Compound, Symmetry, Method, Result
MnNaSb, #129, r2SCAN, isochoric heat capacity (50 K) 28.5 J/(mol K); isochoric heat capacity (100 K) 55.2 J/(mol K); isochoric heat capacity (200 K) 69.0 J/(mol K); isochoric heat capacity (298 K) 72.0 J/(mol K); isochoric heat capacity (600 K) 74.1 J/(mol K); isochoric heat capacity (1000 K) 74.7 J/(mol K)
B2FeRh3Ru2Sc2, #55, r2SCAN, energy above hull 21 meV/atom; cohesive energy 6.10 eV/atom; states at Fermi level 0.35 per eV per atom; unenhanced Sommerfeld coefficient 8.3 mJ/(mol K²); density 8.65 g/cm³